Computed values

compound, symmetry, system, lab value, method, result
zinc-blende BP, F-43m, +3% shear strain between [001] and [110], "unstrained BP (F-43m): electronic permittivity 7.8 (300 K), refractive index 3.3 (at 496 nm, 298 K, Brewster angle); unstrained BP (zincblende, F-43m): thermal conductivity 4.6 W/(cm K)", PBEsol, "lowest zone-centre optic mode frequency (negative when imaginary) 794.1 cm-1; mean electronic dielectric constant ε_∞ 9.359; directionally averaged lattice thermal conductivity κ_L at 300 K 483.1 W m-1 K-1; mean phonon thermal conductivity κ_ph at 300 K, excluding phonon-isotope scattering 542.3 W m-1 K-1; n_∞ (orientational average) 3.059"
ordered Ti3In0.5Ga0.5, P-6m2, -, -, r2SCAN, lowest zone-centre optic mode frequency (negative when imaginary) 114.5 cm-1
Pt3Ti2ZrSi3, P3m1, -1% isotropic strain within the (0001) plane, -, r2SCAN, lowest zone-centre optic mode frequency (negative when imaginary) 76.87 cm-1; mean electronic dielectric constant ε_∞ 15.92; n_∞ (orientational average) 3.990
ZnPdYLa, F-43m, -, -, SOGGA, lowest zone-centre optic mode frequency (negative when imaginary) 51.97 cm-1